[r2SCAN meta-GGA] LaS3Yb (Pnma, No. 62): magnetization M = 0.0 μB per atom
[r2SCAN meta-GGA] rock-salt titanium nitride (Fm-3m, No. 225): magnetization M = 0.0 μB per atom
[r2SCAN+D3(BJ)] NbVTe4 (P-3m1), 3 + 3 superlattice: magnetization M = 0.2 μB per atom
[r2SCAN+rVV10] HgKP (P6_3/mmc, No. 194): magnetization M = 0.0 μB per atom
[r2SCAN meta-GGA] In4MnSr (Cmcm, No. 63): magnetization M = 0.6 μB per atom
[r2SCAN+U+rVV10] Cl8Fe2RbTl (C2/m, No. 12): magnetization M = 0.0 μB per atom
[r2SCAN+U] Ba4CaO12U3 (C2/m, No. 12): magnetization M = 0.2 μB per atom
[r2SCAN meta-GGA] O6Pb2ReTi (C2/m, No. 12): magnetization M = 0.0 μB per atom
[r2SCAN meta-GGA] Ca8GeIn2 (C2/m, No. 12): magnetization M = 0.2 μB per atom
[TM] NbCr2Se5S (Cm): magnetization M = 0.6 μB per atom
[r2SCAN+rVV10] Te4VZr (C2/m, No. 12): magnetization M = 0.0 μB per atom
[HSE06 hybrid DFT] CoPdTi4 (P4/mmm, No. 123): magnetization M = 0.1 μB per atom
[r2SCAN+rVV10] K3NpPu3Se8 (R-3m): magnetization M = 1.2 μB per atom
[r2SCAN meta-GGA] CsKPaF6 (P-31c): magnetization M = 0.1 μB per atom
[r2SCAN+U] AcFeO6Pb2 (R3, No. 146): magnetization M = 0.0 μB per atom
[HSE06 hybrid DFT] CuKO (I4_1/acd, No. 142): magnetization M = 0.0 μB per atom
[HSE06 hybrid DFT] Al7GaLu4O24Sc4 (P-1, No. 2): magnetization M = 0.0 μB per atom
[r2SCAN+U] delafossite CuO2Y (R-3m, No. 166): magnetization M = 0.0 μB per atom
[HSE06 hybrid DFT] MnRu2Sn (Fm-3m, No. 225) (remark: not the ground state): magnetization M = 0.9 μB per atom
[r2SCAN+rVV10] As4Se5 (P2_1, No. 4): magnetization M = 0.0 μB per atom
[DFT-LDA] Mn2NiZnC (P4/mmm), spins up-up-down: magnetization M = 0.3 μB per atom
[HSE06 hybrid DFT] B3O7Rb3 (P-1, No. 2): magnetization M = 0.0 μB per atom
[r2SCAN+U+rVV10] Cs2NiGeBr6 (Fm-3m): magnetization M = 0.0 μB per atom
[r2SCAN meta-GGA] Ba2EuO6Re (Fm-3m, No. 225): magnetization M = 0.8 μB per atom